First-principles data

We ran PBEsol on Au3 Sr1 Zn2 (space group P6/mmm) and found that its volume of the unit cell (6 atoms) is 117.0 Å³ and its volume per atom is 19.51 Å³.
We ran PBE+D3 on Ba9 O30 Sr1 Ti10 (space group P4) and found that its volume of the unit cell is 641.5 Å³ and its number of formula units Z is 1.
We ran PBEsol on Nb1 Ru2 Ti1 (space group R-3m) and found that its unit cell volume (hexagonal axes, Z = 6) is 355.7 Å³.
We ran MS2 on C1 Ge6 Sn5 (space group P3m1) and found that its unit-cell volume is 311.2 Å³ and its number of formula units Z is 1.